Calculated properties

We ran r2SCAN + spin-orbit coupling on positive charge carriers (holes) in rhombohedral Al3 Ba3 P5 [#167] and found that its Seebeck coefficient S at T = 300 K and doping concentration 1e+18 cm⁻³ is 610 μV/K, its Seebeck coefficient S at T = 300 K and doping concentration 1e+19 cm⁻³ is 412 μV/K, its Seebeck coefficient S at T = 300 K and doping concentration 1e+20 cm⁻³ is 216 μV/K and its Seebeck coefficient S at T = 300 K and doping concentration 1e+21 cm⁻³ is 34 μV/K.
When electrons as charge carriers in cubic ordered In0.75Al0.25As [#215] is calculated with r2SCAN + spin-orbit coupling (remark: The undoped crystal's own electrons and holes change the coefficient by 10 μV/K or more up to 10¹⁸ per cm³ at 900 K, and the second set's often at heavier doping and lower temperature too. Those values hang on the gap, and on giving electrons and holes the same relaxation time. r2SCAN usually makes a gap too narrow. HSE06 gives these bands a gap of 0.93 eV), the Seebeck coefficient S at T = 300 K and doping concentration 1e+18 cm⁻³ is -142 μV/K and the Seebeck coefficient S at T = 300 K and doping concentration 1e+19 cm⁻³ is -44 μV/K.
We ran r2SCAN + spin-orbit coupling on positive charge carriers (holes) in cubic N12 O1 P6 Zn4 [#217] and found that its Seebeck coefficient S at T = 300 K and doping concentration 1e+18 cm⁻³ is 742 μV/K, its Seebeck coefficient S at T = 300 K and doping concentration 1e+19 cm⁻³ is 544 μV/K, its Seebeck coefficient S at T = 300 K and doping concentration 1e+20 cm⁻³ is 346 μV/K and its Seebeck coefficient S at T = 300 K and doping concentration 1e+21 cm⁻³ is 151 μV/K.
We ran HSE06 + spin-orbit coupling on electrons as charge carriers in orthorhombic Ba2 O5 Sc2 [#55] and found that its Seebeck coefficient S at T = 300 K and doping concentration 1e+18 cm⁻³ is -509 μV/K, its Seebeck coefficient S at T = 300 K and doping concentration 1e+19 cm⁻³ is -314 μV/K, its Seebeck coefficient S at T = 300 K and doping concentration 1e+20 cm⁻³ is -143 μV/K and its Seebeck coefficient S at T = 300 K and doping concentration 1e+21 cm⁻³ is -45 μV/K.
When holes in RbCu2Br3 [Cmcm] is calculated with r2SCAN + spin-orbit coupling (remark: The holes are so heavy that they may hop rather than move in bands, which the calculation assumes), the Seebeck coefficient S at T = 300 K and doping concentration 1e+18 cm⁻³ is 768 μV/K, the Seebeck coefficient S at T = 300 K and doping concentration 1e+19 cm⁻³ is 569 μV/K, the Seebeck coefficient S at T = 300 K and doping concentration 1e+20 cm⁻³ is 372 μV/K and the Seebeck coefficient S at T = 300 K and doping concentration 1e+21 cm⁻³ is 182 μV/K.
We ran HSE06 + spin-orbit coupling on positive charge carriers (holes) in dreyerite (BiVO4) and found that its Seebeck coefficient S at T = 300 K and doping concentration 1e+18 cm⁻³ is 544 μV/K, its Seebeck coefficient S at T = 300 K and doping concentration 1e+19 cm⁻³ is 348 μV/K, its Seebeck coefficient S at T = 300 K and doping concentration 1e+20 cm⁻³ is 166 μV/K and its Seebeck coefficient S at T = 300 K and doping concentration 1e+21 cm⁻³ is 57 μV/K.
We ran r2SCAN + spin-orbit coupling on holes in hexagonal La2O3 [P-3m1] and found that its Seebeck coefficient S at T = 300 K and doping concentration 1e+18 cm⁻³ is 765 μV/K, its Seebeck coefficient S at T = 300 K and doping concentration 1e+19 cm⁻³ is 567 μV/K, its Seebeck coefficient S at T = 300 K and doping concentration 1e+20 cm⁻³ is 369 μV/K and its Seebeck coefficient S at T = 300 K and doping concentration 1e+21 cm⁻³ is 174 μV/K.
We ran r2SCAN + spin-orbit coupling on positive charge carriers (holes) in chalcopyrite BeSiAs2 and found that its Seebeck coefficient S at T = 300 K and doping concentration 1e+18 cm⁻³ is 447 μV/K, its Seebeck coefficient S at T = 300 K and doping concentration 1e+19 cm⁻³ is 256 μV/K, its Seebeck coefficient S at T = 300 K and doping concentration 1e+20 cm⁻³ is 110 μV/K and its Seebeck coefficient S at T = 300 K and doping concentration 1e+21 cm⁻³ is 39 μV/K.
We ran r2SCAN + spin-orbit coupling on electrons as charge carriers in tetragonal BiOI and found that its Seebeck coefficient S at T = 300 K and doping concentration 1e+18 cm⁻³ is -450 μV/K, its Seebeck coefficient S at T = 300 K and doping concentration 1e+19 cm⁻³ is -253 μV/K, its Seebeck coefficient S at T = 300 K and doping concentration 1e+20 cm⁻³ is -71 μV/K and its Seebeck coefficient S at T = 300 K and doping concentration 1e+21 cm⁻³ is -23 μV/K.
We ran r2SCAN + spin-orbit coupling on electrons as charge carriers in triclinic NaC3H2O3N3·H2O [#2] (remark: The electrons are so heavy that they may hop rather than move in bands, which the calculation assumes) and found that its Seebeck coefficient S at T = 300 K and doping concentration 1e+18 cm⁻³ is -693 μV/K, its Seebeck coefficient S at T = 300 K and doping concentration 1e+19 cm⁻³ is -494 μV/K, its Seebeck coefficient S at T = 300 K and doping concentration 1e+20 cm⁻³ is -295 μV/K and its Seebeck coefficient S at T = 300 K and doping concentration 1e+21 cm⁻³ is -92 μV/K.
When electrons in BaYAgS3 [Cmcm] is calculated with r2SCAN + spin-orbit coupling, the Seebeck coefficient S at T = 300 K and doping concentration 1e+18 cm⁻³ is -462 μV/K, the Seebeck coefficient S at T = 300 K and doping concentration 1e+19 cm⁻³ is -268 μV/K, the Seebeck coefficient S at T = 300 K and doping concentration 1e+20 cm⁻³ is -103 μV/K and the Seebeck coefficient S at T = 300 K and doping concentration 1e+21 cm⁻³ is -27 μV/K.
When positive charge carriers (holes) in rhombohedral Sb1 Se3 Si1 [#148] is calculated with r2SCAN + spin-orbit coupling (remark: The undoped crystal's own electrons and holes change the coefficient by 10 μV/K or more up to 10¹⁹ per cm³ at 900 K, and the second set's often at heavier doping and lower temperature too. Those values hang on the gap, and on giving electrons and holes the same relaxation time. r2SCAN usually makes a gap too narrow. HSE06 gives these bands a gap of 0.89 eV), the Seebeck coefficient S at T = 300 K and doping concentration 1e+18 cm⁻³ is 469 μV/K, the Seebeck coefficient S at T = 300 K and doping concentration 1e+19 cm⁻³ is 274 μV/K, the Seebeck coefficient S at T = 300 K and doping concentration 1e+20 cm⁻³ is 108 μV/K and the Seebeck coefficient S at T = 300 K and doping concentration 1e+21 cm⁻³ is 33 μV/K.
When electrons as charge carriers in tetragonal Hg1 Mg1 Se4 Zn2 [#121] is calculated with r2SCAN + spin-orbit coupling, the Seebeck coefficient S at T = 300 K and doping concentration 1e+18 cm⁻³ is -241 μV/K, the Seebeck coefficient S at T = 300 K and doping concentration 1e+19 cm⁻³ is -87 μV/K and the Seebeck coefficient S at T = 300 K and doping concentration 1e+20 cm⁻³ is -24 μV/K.
When positive charge carriers (holes) in monoclinic Ba1 O12 Sr3 Zr4 [#6] is calculated with r2SCAN + spin-orbit coupling, the Seebeck coefficient S at T = 300 K and doping concentration 1e+18 cm⁻³ is 769 μV/K, the Seebeck coefficient S at T = 300 K and doping concentration 1e+19 cm⁻³ is 571 μV/K, the Seebeck coefficient S at T = 300 K and doping concentration 1e+20 cm⁻³ is 374 μV/K and the Seebeck coefficient S at T = 300 K and doping concentration 1e+21 cm⁻³ is 188 μV/K.
We ran HSE06 + spin-orbit coupling on electrons as charge carriers in orthorhombic Ba2 Si1 [#62] and found that its Seebeck coefficient S at T = 300 K and doping concentration 1e+18 cm⁻³ is -351 μV/K, its Seebeck coefficient S at T = 300 K and doping concentration 1e+19 cm⁻³ is -169 μV/K and its Seebeck coefficient S at T = 300 K and doping concentration 1e+20 cm⁻³ is -57 μV/K.
We ran r2SCAN + spin-orbit coupling on positive charge carriers (holes) in triclinic Cu1 In1 S5 Zn3 [#1] (remark: The undoped crystal's own electrons and holes change the coefficient by 10 μV/K or more up to 10¹⁸ per cm³ at 900 K, and the second set's often at heavier doping and lower temperature too. Those values hang on the gap, and on giving electrons and holes the same relaxation time. r2SCAN usually makes a gap too narrow. HSE06 gives these bands a gap of 2.18 eV) and found that its Seebeck coefficient S at T = 300 K and doping concentration 1e+18 cm⁻³ is 581 μV/K, its Seebeck coefficient S at T = 300 K and doping concentration 1e+19 cm⁻³ is 385 μV/K, its Seebeck coefficient S at T = 300 K and doping concentration 1e+20 cm⁻³ is 206 μV/K and its Seebeck coefficient S at T = 300 K and doping concentration 1e+21 cm⁻³ is 81 μV/K.
When electrons in C7H6CuIN4 [C2] is calculated with HSE06 + spin-orbit coupling (remark: The electrons are so heavy that they may hop rather than move in bands, which the calculation assumes), the Seebeck coefficient S at T = 300 K and doping concentration 1e+18 cm⁻³ is -775 μV/K, the Seebeck coefficient S at T = 300 K and doping concentration 1e+19 cm⁻³ is -576 μV/K, the Seebeck coefficient S at T = 300 K and doping concentration 1e+20 cm⁻³ is -377 μV/K and the Seebeck coefficient S at T = 300 K and doping concentration 1e+21 cm⁻³ is -167 μV/K.
We ran HSE06 + spin-orbit coupling on electrons as charge carriers in trigonal Bi2 Ca1 Sr2 [#164] and found that its Seebeck coefficient S at T = 300 K and doping concentration 1e+18 cm⁻³ is -191 μV/K, its Seebeck coefficient S at T = 300 K and doping concentration 1e+19 cm⁻³ is -66 μV/K and its Seebeck coefficient S at T = 300 K and doping concentration 1e+20 cm⁻³ is -51 μV/K.
We ran r2SCAN + spin-orbit coupling on electrons as charge carriers in orthorhombic Nb1 O4 Sb1 [#33] and found that its Seebeck coefficient S at T = 300 K and doping concentration 1e+18 cm⁻³ is -732 μV/K, its Seebeck coefficient S at T = 300 K and doping concentration 1e+19 cm⁻³ is -534 μV/K, its Seebeck coefficient S at T = 300 K and doping concentration 1e+20 cm⁻³ is -338 μV/K and its Seebeck coefficient S at T = 300 K and doping concentration 1e+21 cm⁻³ is -151 μV/K.
When positive charge carriers (holes) in orthorhombic Na2 Pt1 S2 [#36] is calculated with r2SCAN + spin-orbit coupling (remark: The undoped crystal's own electrons and holes change the coefficient by 10 μV/K or more up to 10¹⁸ per cm³ at 900 K, and the second set's often at heavier doping and lower temperature too. Those values hang on the gap, and on giving electrons and holes the same relaxation time. r2SCAN usually makes a gap too narrow. HSE06 gives these bands a gap of 2.26 eV), the Seebeck coefficient S at T = 300 K and doping concentration 1e+18 cm⁻³ is 731 μV/K, the Seebeck coefficient S at T = 300 K and doping concentration 1e+19 cm⁻³ is 533 μV/K, the Seebeck coefficient S at T = 300 K and doping concentration 1e+20 cm⁻³ is 338 μV/K and the Seebeck coefficient S at T = 300 K and doping concentration 1e+21 cm⁻³ is 152 μV/K.
We ran r2SCAN + spin-orbit coupling on electrons in SrZr(BO3)2 [R-3] and found that its Seebeck coefficient S at T = 300 K and doping concentration 1e+18 cm⁻³ is -696 μV/K, its Seebeck coefficient S at T = 300 K and doping concentration 1e+19 cm⁻³ is -498 μV/K, its Seebeck coefficient S at T = 300 K and doping concentration 1e+20 cm⁻³ is -304 μV/K and its Seebeck coefficient S at T = 300 K and doping concentration 1e+21 cm⁻³ is -130 μV/K.
We ran HSE06 + spin-orbit coupling on positive charge carriers (holes) in cubic Ge1 O8 Sr6 [#225] and found that its Seebeck coefficient S at T = 300 K and doping concentration 1e+18 cm⁻³ is 714 μV/K, its Seebeck coefficient S at T = 300 K and doping concentration 1e+19 cm⁻³ is 516 μV/K, its Seebeck coefficient S at T = 300 K and doping concentration 1e+20 cm⁻³ is 318 μV/K and its Seebeck coefficient S at T = 300 K and doping concentration 1e+21 cm⁻³ is 123 μV/K.
When positive charge carriers (holes) in monoclinic F4 K1 Sc1 [#12] is calculated with HSE06 + spin-orbit coupling (remark: The holes are so heavy that they may hop rather than move in bands, which the calculation assumes), the Seebeck coefficient S at T = 300 K and doping concentration 1e+18 cm⁻³ is 812 μV/K, the Seebeck coefficient S at T = 300 K and doping concentration 1e+19 cm⁻³ is 614 μV/K, the Seebeck coefficient S at T = 300 K and doping concentration 1e+20 cm⁻³ is 415 μV/K and the Seebeck coefficient S at T = 300 K and doping concentration 1e+21 cm⁻³ is 215 μV/K.
When electrons as charge carriers in orthorhombic Sc2 Se2 Te1 [#71] is calculated with r2SCAN + spin-orbit coupling (remark: The undoped crystal's own electrons and holes change the coefficient by 10 μV/K or more up to 10¹⁹ per cm³ at 900 K, and the second set's often at heavier doping and lower temperature too. Those values hang on the gap, and on giving electrons and holes the same relaxation time. r2SCAN usually makes a gap too narrow. HSE06 gives these bands a gap of 1.16 eV), the Seebeck coefficient S at T = 300 K and doping concentration 1e+18 cm⁻³ is -525 μV/K, the Seebeck coefficient S at T = 300 K and doping concentration 1e+19 cm⁻³ is -332 μV/K, the Seebeck coefficient S at T = 300 K and doping concentration 1e+20 cm⁻³ is -168 μV/K and the Seebeck coefficient S at T = 300 K and doping concentration 1e+21 cm⁻³ is -50 μV/K.
When electrons as charge carriers in tetragonal Li2 O1 [#136] is calculated with r2SCAN + spin-orbit coupling, the Seebeck coefficient S at T = 300 K and doping concentration 1e+18 cm⁻³ is -488 μV/K, the Seebeck coefficient S at T = 300 K and doping concentration 1e+19 cm⁻³ is -293 μV/K, the Seebeck coefficient S at T = 300 K and doping concentration 1e+20 cm⁻³ is -121 μV/K and the Seebeck coefficient S at T = 300 K and doping concentration 1e+21 cm⁻³ is -30 μV/K.
We ran HSE06 + spin-orbit coupling on positive charge carriers (holes) in triclinic As2 Pt1 Si3 [#1] and found that its Seebeck coefficient S at T = 300 K and doping concentration 1e+18 cm⁻³ is 479 μV/K, its Seebeck coefficient S at T = 300 K and doping concentration 1e+19 cm⁻³ is 291 μV/K, its Seebeck coefficient S at T = 300 K and doping concentration 1e+20 cm⁻³ is 140 μV/K and its Seebeck coefficient S at T = 300 K and doping concentration 1e+21 cm⁻³ is 41 μV/K.
We ran HSE06 + spin-orbit coupling on electrons in CuGaCl4 [P-42c] and found that its Seebeck coefficient S at T = 300 K and doping concentration 1e+18 cm⁻³ is -403 μV/K, its Seebeck coefficient S at T = 300 K and doping concentration 1e+19 cm⁻³ is -212 μV/K and its Seebeck coefficient S at T = 300 K and doping concentration 1e+20 cm⁻³ is -68 μV/K.
We ran r2SCAN + spin-orbit coupling on holes in Sb3O4Cl [P2/c] and found that its Seebeck coefficient S at T = 300 K and doping concentration 1e+18 cm⁻³ is 700 μV/K, its Seebeck coefficient S at T = 300 K and doping concentration 1e+19 cm⁻³ is 502 μV/K, its Seebeck coefficient S at T = 300 K and doping concentration 1e+20 cm⁻³ is 304 μV/K and its Seebeck coefficient S at T = 300 K and doping concentration 1e+21 cm⁻³ is 113 μV/K.
When electrons as charge carriers in monoclinic Cd2 Mg2 Se3 Te1 [#5] is calculated with r2SCAN + spin-orbit coupling, the Seebeck coefficient S at T = 300 K and doping concentration 1e+18 cm⁻³ is -272 μV/K, the Seebeck coefficient S at T = 300 K and doping concentration 1e+19 cm⁻³ is -106 μV/K and the Seebeck coefficient S at T = 300 K and doping concentration 1e+20 cm⁻³ is -28 μV/K.
We ran HSE06 + spin-orbit coupling on holes in InAl2Sb3 [Cc] and found that its Seebeck coefficient S at T = 300 K and doping concentration 1e+18 cm⁻³ is 441 μV/K, its Seebeck coefficient S at T = 300 K and doping concentration 1e+19 cm⁻³ is 246 μV/K, its Seebeck coefficient S at T = 300 K and doping concentration 1e+20 cm⁻³ is 75 μV/K and its Seebeck coefficient S at T = 300 K and doping concentration 1e+21 cm⁻³ is 28 μV/K.
When positive charge carriers (holes) in monoclinic Ca2 Ge3 O8 [#12] is calculated with r2SCAN + spin-orbit coupling, the Seebeck coefficient S at T = 300 K and doping concentration 1e+18 cm⁻³ is 782 μV/K, the Seebeck coefficient S at T = 300 K and doping concentration 1e+19 cm⁻³ is 584 μV/K, the Seebeck coefficient S at T = 300 K and doping concentration 1e+20 cm⁻³ is 386 μV/K and the Seebeck coefficient S at T = 300 K and doping concentration 1e+21 cm⁻³ is 192 μV/K.
When holes in CaZrGe2O7 [C2] is calculated with r2SCAN + spin-orbit coupling, the Seebeck coefficient S at T = 300 K and doping concentration 1e+18 cm⁻³ is 688 μV/K, the Seebeck coefficient S at T = 300 K and doping concentration 1e+19 cm⁻³ is 490 μV/K, the Seebeck coefficient S at T = 300 K and doping concentration 1e+20 cm⁻³ is 296 μV/K and the Seebeck coefficient S at T = 300 K and doping concentration 1e+21 cm⁻³ is 134 μV/K.